Computed values

Compound	Space group	Functional	Remark	Result
In2CrF5	C2/m	r2SCAN+U+rVV10	-	Weiss constant θ -65 K
Cs2LiAgF6	P-3m1	r2SCAN	-	Weiss constant θ 0.89 K
NiSeCl	Pmmn, #59	r2SCAN	The state that began with all its spins parallel has lost its moments, and lies 19 meV per spin above this order in r2SCAN+rVV10, which is far less than parallel spins do in the model. So its spins don't follow the model, and none of these values can be relied on	Weiss constant θ -130 K
ZrCoIrZn	F-43m	r2SCAN	-	Weiss constant θ -210 K
GdYScSbO7	Imma	r2SCAN	-	Weiss constant θ -5.8 K
Ta4Nb3Co6	R-3m	r2SCAN	-	Weiss constant θ -150 K
C₁₄H₁₆MnN₂O₆	P2₁/c, #14	r2SCAN+rVV10	-	Weiss constant θ -0.32 K
NaAg₂GeF₈	P2/m, #10	r2SCAN+rVV10	-	Weiss constant θ 322 K
CoSb₂S₂O₄F₁₂	P-1, #2	r2SCAN+U+rVV10	-	Weiss constant θ -0.87 K
(NH₄)₂Mn(H₂P₂O₇)₂·2H₂O	P-1, #2	r2SCAN+U+rVV10	-	Weiss constant θ -0.27 K
Sc₂InSn	P4/mmm, #123	r2SCAN	-	Weiss constant θ 465 K
Sr₃TiRuO₇	I4mm, #107	r2SCAN	-	Weiss constant θ 358 K
BiMnO(PO4)	P-1	r2SCAN+U	-	Weiss constant θ -10 K
BaMn₂P₂	I4/mmm, #139	r2SCAN	-	Weiss constant θ -3060 K; maximum magnon velocity v_max 45 km s⁻¹
TaVFe₂Sb₂	Pm, #6	r2SCAN	-	Weiss constant θ -2350 K
Na2MnHf2Se6	C2/m	r2SCAN+rVV10	-	Weiss constant θ -22 K